First-principles data

Calculations on Ba2GdMoO6 in C2/m with r2SCAN+U yield a shear modulus of 64.8 GPa, a Young's modulus of 168 GPa, a Poisson ratio of 0.30, a density of 6.83 g/cm³, a hydrostatic bulk modulus of 139 GPa and a universal anisotropy index of 0.62.
With r2SCAN, we obtain for Cu4Au4In in I4/m a resistivity times mean free path along worst axis of 16.1 ×10⁻¹⁶ Ω m².
Calculations on BaNi3Au2 in P6/mmm with r2SCAN yield a log moment slope with log volume of 2.23 and a hydrostatic bulk modulus of 102 GPa.
With HSE06, we obtain for C10H9Br4N3Pt in P2_1/m a theoretical least direct gap of 1.93 eV, a theoretical band gap with spin-orbit coupling of 1.97 eV and a theoretical least direct gap with spin-orbit coupling of 1.97 eV.
With r2SCAN, we obtain for the (11-21) facet of TiCrP in P-62m (terminated by 2 P over 2 Ti) a work function of 4.4 eV.
With r2SCAN with spin–orbit coupling, we obtain for HfIr3B4 in P6_3/m (remark: The undoped crystal's own electrons and holes change the coefficient by 10 μV/K or more up to 10²¹ per cm³ at 300 K, up to 10²¹ at 600 K and up to 10²¹ at 900 K, and the second set's often at heavier doping and lower temperature too. Those values, of which some even have their sign reversed, hang on the overlap, and on giving electrons and holes the same relaxation time. r2SCAN can close a real gap. HSE06 gives these bands no gap) a undoped Seebeck coefficient (300 K) of 0 μV/K, a undoped Seebeck coefficient (600 K) of 2 μV/K and a undoped Seebeck coefficient (900 K) of 0 μV/K.
With r2SCAN+rVV10, we obtain for C12H8Ag2N4 in C2/c an energy above hull of 222 meV/atom, a cohesive energy of 5.19 eV/atom and a density of 2.70 g/cm³.
With r2SCAN, we obtain for Mg5Ag6Au in Immm a unscreened plasma energy of free electrons of 7.27 eV, a least unscreened plasma energy over polarisations of 6.99 eV, a lowest plasmon of 7.86 eV, a plasmonic quality −ε1/ε2 at 633 nm of 1.5, a sunlight absorbed by an opaque piece of 17 % and a daylight through a 10 nm film of 34 %.